DFT results

Within r²SCAN, Pt$_2$NiCuAl$_6$ (No. 156) is found to have a unit-cell volume of 150.9 Å³ and a number of atoms in the cell of 10.
Within r²SCAN, Pu$_2$Ni$_3$Si (No. 194) is found to have a unit-cell volume (12 atoms) of 181.7 Å³.
Pb$_5$HgTe$_6$ (No. 12) was studied in LDA, where its unit-cell volume equals 763.2 Å³, its number of atoms in the cell equals 24 and its volume per atom equals 31.80 Å³.
Mg2ZnS2Te (Cmc21) was studied in PET-OMAD-S+D3(BJ) (machine-learned potential), where its unit-cell volume (Z = 4) equals 564.6 Å³ and its volume per atom equals 23.52 Å³.
TiCd$_2$ (No. 194) was studied in PBE, where its unit-cell volume equals 246.7 Å³ and its number of atoms in the cell equals 12.
rhombohedral BiAlO$_3$ was studied in r²SCAN, where its unit-cell volume (hexagonal axes) equals 333.9 Å³ and its number of atoms in the cell equals 30.
ThSiS$_4$ (No. 141) was studied in r²SCAN, where its unit-cell volume equals 596.9 Å³, its number of formula units Z equals 4 and its volume per atom equals 24.87 Å³.
Within HSE06, ZrTiGeSi3 (C2) is found to have a unit-cell volume of 187.3 Å³ and a number of formula units Z of 2.